Simulation summary

formula & symmetry & method & remark & result \\
\hline
Y$_{4}$LaAl$_{5}$ & P4/mmm & hybrid DFT (HSE06) & - & cell volume (Z = 1) 241.0 Å³ \\
CrCu$_{2}$ScN & P4/mmm & hybrid DFT (HSE06) & doubtful & cell volume (Z = 1) 66.91 Å³ \\
YInFe$_{2}$O$_{6}$ & R32 & DFT (PBEsol) & - & cell volume (hexagonal axes) 311.0 Å³; number of atoms in the cell 30 \\
NbRuAl & P-6m2 & rev-vdW-DF2 & - & cell volume 47.16 Å³; number of atoms in the cell 3 \\
Al$_{5}$N$_{4}$As & I-4m2 & DFT-LDA & - & cell volume (20 atoms) 239.0 Å³ \\
Mn$_{6}$AlGaN$_{2}$ & Fm-3m & optB88-vdW & - & cell volume 426.9 Å³; number of formula units Z 4; volume per atom 10.67 Å³ \\
GeSi$_{3}$ & P-4m2 & WC & - & cell volume 84.14 Å³; number of formula units Z 1; volume per atom 21.04 Å³ \\
TaVO$_{5}$ & P2$_{1}$/m & PBE+D3(BJ) & - & cell volume 170.1 Å³; number of formula units Z 2 \\